Simulation summary

Formula & Space group & Method & Result \\
\hline
BiAmO3 & C2/m & DFT-HSE06 & computed least direct gap 2.03 eV \\
SrCu2P2 & I4/mmm & DFT-r2SCAN & colour CIELAB (L*) 72; colour CIELAB (a*) -1; colour CIELAB (b*) 2; colour CIELAB (C*) 2 \\
MnPt3Al2 & Imma & DFT-r2SCAN & plasma frequency 3.89 eV; rms Fermi velocity 5.38 ×10⁵ m/s; resistivity times mean free path 19.4 ×10⁻¹⁶ Ω m²; lowest plasma frequency 3.09 eV; highest plasma frequency 4.38 eV; resistivity times mean free path along best axis 15.8 ×10⁻¹⁶ Ω m² \\
KScSSe & R3m & DFT-PBEsol & mean electron mass 0.64 m_e \\